Simulation summary

| crystal | symmetry | functional | result |
|---|---|---|---|
| B2Ga2Al3As7 | R3m | GGA-PBEsol | unit cell volume (hexagonal axes) 845.6 Å³; number of atoms in the cell 42 |
| Sc<sub>2</sub>AlGaSiO<sub>8</sub> | Cm | PET-MAD-S 1.6 (machine-learned potential) | unit cell volume (Z = 2) 270.1 Å³; volume per atom 10.39 Å³ |
| NbMo<sub>3</sub>C<sub>2</sub>N<sub>2</sub> | P3m1 | GGA-PBE | unit cell volume (Z = 1) 84.07 Å³; volume per atom 10.51 Å³ |
| NaZn<sub>4</sub>As<sub>3</sub> | R3m | r²SCAN | unit cell volume (hexagonal axes, Z = 3) 493.0 Å³ |
| ordered Cd<sub>0.5</sub>Zn<sub>0.5</sub>SiSbP | C2 | AM05 | unit cell volume (16 atoms) 383.1 Å³ |
| B11 TiAu | - | PBE+D3 | unit cell volume 65.76 Å³; number of formula units Z 2 |
| In2AlN2Sb | Pm | PET-OMat-S (machine-learned potential) | unit cell volume 237.5 Å³; number of atoms in the cell 12; volume per atom 19.79 Å³ |
| ZrSnSe<sub>3</sub>S | Pmn2<sub>1</sub> | r2SCAN+rVV10 | unit cell volume (12 atoms) 308.9 Å³ |
| HfSe | P6<sub>3</sub>/mmc | OFR2 | unit cell volume 75.08 Å³; number of atoms in the cell 4 |
| GaAl<sub>4</sub>N<sub>2</sub>As<sub>3</sub> | R3m | AM05 | unit cell volume (hexagonal axes, 30 atoms) 524.2 Å³ |
| Ti<sub>3</sub>Cu | Pm-3n | rVV10 | unit cell volume 125.7 Å³; number of atoms in the cell 8 |
| AlGa<sub>2</sub>P<sub>2</sub>Sb | Imm2 | r²SCAN | unit cell volume 276.3 Å³; number of formula units Z 2 |
| Li<sub>3</sub>NiCoMnO<sub>6</sub> | C2 | r2SCAN+D4 | unit cell volume (24 atoms) 197.8 Å³; volume per atom 8.240 Å³ |
| tetragonal molybdenum dioxide | - | GGA-PBE | unit cell volume (Z = 2) 69.66 Å³; volume per atom 11.61 Å³ |
| BaAu5 | P6/mmm | MACE-MPA-0 (machine-learned potential) | unit cell volume (Z = 1) 137.8 Å³ |
| CsRbF2 | Fm-3m | r²SCAN | unit cell volume (16 atoms) 347.7 Å³ |
| La<sub>2</sub>Au<sub>3</sub>Ag | Pmm2 | MACE-MPA-0 (machine-learned potential) | unit cell volume (Z = 1) 148.5 Å³ |
| K<sub>2</sub>NpO<sub>2</sub>Cl<sub>4</sub> | C2/m | r2SCAN+U | unit cell volume 450.0 Å³; number of atoms in the cell 18 |
| VPd<sub>3</sub> | Fmmm | PET-OMat-S (machine-learned potential) | unit cell volume 233.9 Å³; number of formula units Z 4 |
| ScMgB | P-3m1 | r²SCAN | unit cell volume 100.1 Å³; number of formula units Z 2; volume per atom 16.68 Å³ |
| PbSnAs<sub>2</sub> | R3m | GGA-PBE | unit cell volume (hexagonal axes, 12 atoms) 391.6 Å³ |
| Nb3B4 | Immm | GGA-PBEsol | unit cell volume (14 atoms) 144.1 Å³; volume per atom 10.29 Å³ |
| CaNi<sub>2</sub>P<sub>4</sub> | I4/mmm | SevenNet-0 (machine-learned potential) | unit cell volume (14 atoms) 234.6 Å³; volume per atom 16.76 Å³ |
| Sr<sub>3</sub>Cu<sub>2</sub>Sn<sub>4</sub> | C2/m | GGA-PBEsol | unit cell volume 501.9 Å³; number of formula units Z 2 |